[MACE-MPA-0 (machine-learned potential)] Al5InN5As (space group Cm): volume of the unit cell = 311.9 Å³, number of atoms in the cell = 24
[PET-OMat-S (machine-learned potential)] Pd3Au (space group I4/mmm): unit cell volume = 254.9 Å³, number of atoms in the cell = 16
[SevenNet-0 (machine-learned potential)] rock salt ScS: conventional cell volume = 142.5 Å³, number of atoms in the cell = 8
[DFT-LDA] Zn2SeTe (space group R3m): cell volume (hexagonal axes) = 294.7 Å³, number of formula units Z = 3, volume per atom = 24.56 Å³
[r²SCAN] SrPdP (space group P-6m2): unit-cell volume = 66.14 Å³, number of atoms in the cell = 3
[WC] ordered Hg0.5Zn0.5Te (space group P6_3mc): cell volume V (8 atoms) = 248.7 Å³, volume per atom = 31.09 Å³
[BEEF-vdW] HoAu3 (space group Pmmn): cell volume (8 atoms) = 164.8 Å³, volume per atom = 20.60 Å³
[GGA-PBE] Ba2NiF6 (space group P-3m1): volume of the unit cell = 133.9 Å³, number of atoms in the cell = 9
[DFT-LDA] Na2BeGeAs2 (space group P3m1): unit cell volume = 122.0 Å³, number of atoms in the cell = 6
[GGA-PBE] MoAl3 (space group I4/mmm): unit cell volume = 121.7 Å³, number of formula units Z = 2, volume per atom = 15.21 Å³
[LAK] LiInO2 (space group R-3m): volume of the unit cell (hexagonal axes) = 134.6 Å³, number of formula units Z = 3
[rVV10] Hg3InGa2Te3I3 (space group P31m): cell volume V (Z = 1) = 426.5 Å³, volume per atom = 35.55 Å³
[GGA-PBEsol] Sb4Se3Te3 (space group C2/m): unit cell volume = 586.8 Å³, number of formula units Z = 2
[r²SCAN] HfNb3Ta4Ge4 (space group Amm2): cell volume V = 420.3 Å³, number of atoms in the cell = 24, volume per atom = 17.51 Å³
[PET-MAD-S 1.6 (machine-learned potential)] PtRh2Cd (space group Cmmm): cell volume = 121.9 Å³, number of formula units Z = 2
[r²SCAN] RaCuO2 (space group Cmcm): cell volume (16 atoms) = 276.2 Å³, volume per atom = 17.26 Å³